C16H10CdN4O4S2 [#2] by r²SCAN+rVV10 shifted to the HSE06 gap => refractive index at long wavelengths 1.91, electronic permittivity 3.66, refractive index at 589 nm 2.00, birefringence at long wavelengths 0.543, birefringence at 589 nm 0.649, Abbe number 14
CaCuScSe3 [#11] by r²SCAN shifted to the HSE06 gap => refractive index at long wavelengths 2.71, electronic permittivity 7.33, refractive index at 589 nm 3.05, birefringence at long wavelengths 0.150, birefringence at 589 nm 0.270, onset of direct absorption at 1 per μm 2.04 eV
SmRh2B2C [#139] by DFT (r2SCAN) => bulk modulus 211 GPa
tetragonal CuAlSe2(103)/tetragonal AgGaS2(103) stack, fit 2 by r²SCAN+rVV10 (remark: not checked against measurements) => valence offset (film less substrate) 0.71 eV, conduction offset (film less substrate) 0.65 eV
Na2Rh2ZrO6 [C2/m] by r²SCAN shifted to the HSE06 gap => refractive index at 589 nm (perpendicular to the ab plane) 1.99, refractive index at 589 nm (along b) 2.30, refractive index at 589 nm (along a) 2.32
Hf3S4Se2 [Cm] by HSE06+D3(BJ) => formation energy -1.76 eV per atom
CaGe on Ge(111) by DFT (r2SCAN) => interface energy 0.647 J/m²
Al6Ge5 [R-3c], at 600 K by DFT (r2SCAN) => cubic forces at classical thermal displacements percent of harmonic 30, four phonon percent of heat carrying phonons scattering 17, tunnelling percent of conductivity 11
Zr3Cu [#123] by DFT (r2SCAN) => formation energy -0.08 eV per atom
Ag2Mn2TaS6 [#12] by DFT (r2SCAN) => calculated band gap 0.00 eV
Li2SnS3 [#15] by DFT (r2SCAN) => rms displacement at 298 K (Li, a) 0.174 Å, rms displacement at 298 K (Li, b) 0.177 Å, rms displacement at 298 K (Li, c) 0.169 Å, rms displacement at 298 K (Sn, a) 0.082 Å, rms displacement at 298 K (Sn, b) 0.082 Å, rms displacement at 298 K (Sn, c) 0.095 Å
ordered HfGa1.5Al1.5 [#47] by DFT (r2SCAN) => reflectance (450 nm) 52 %, reflectance (550 nm) 49 %, reflectance (633 nm) 56 %, reflectance (650 nm) 58 %
LaYNi4Sn2 [#187] by DFT (r2SCAN) => plasma frequency 4.65 eV, rms Fermi velocity 4.77 ×10⁵ m/s, resistivity times mean free path 11.9 ×10⁻¹⁶ Ω m², lowest plasma frequency 3.79 eV, highest plasma frequency 5.02 eV, resistivity times mean free path along best axis 10.3 ×10⁻¹⁶ Ω m²
K2TlInAu4I8 [#16] by MGGAC => hole mass (harmonic mean over directions) 1.234 m_e
wurtzite-stannite Cu2HgGeS4 [Pmn21] by DFT (r2SCAN) => field gradient Vzz (Cu) 1.25 ×10²¹ V/m², field gradient's asymmetry (Cu) 0.85, quadrupole coupling size (Cu) 6.65 MHz, highest NQR line (Cu) 3.71 MHz, field gradient Vzz (Ge) 0.56 ×10²¹ V/m²
YAl2B28 [P1] by hybrid DFT (HSE06) => calculated band gap with spin-orbit coupling 0.40 eV
Tm2YbS4 [#62] by DFT (r2SCAN) => site moments without the 4f moments of Tm (Yb) 0.07 μB
Zn5In [#123] by DFT (r2SCAN) => interband ε2 (3 eV) 6.7, interband ε2 (5 eV) 1.0
K3TlF6 [#14] by DFT (r2SCAN) => mean Bader basin volume (K) 19.9 Å³, mean Bader basin volume (Tl) 15.1 Å³, mean Bader basin volume (F) 17.9 Å³
Ni4CuSn [#12] by DFT (r2SCAN) => elastic constant (C46) -4.1 GPa
Na3B6O10Cl [P212121] by DFT (r2SCAN) => calculated band gap 5.90 eV
Hf2Pd [Fd-3m] by DFT (r2SCAN) => interband ε2 (3 eV) 14, interband ε2 (5 eV) 8.8
Cr2Ni3B6 [#38] by DFT (r2SCAN) => log moment slope with log volume 16.7, hydrostatic bulk modulus 249 GPa
LiSr2Al(CN2)4(001) [#15], a half-occupied layer of N termination above C, from the bulk band edges by hybrid DFT (HSE06) => surface ionization energy 6.21 eV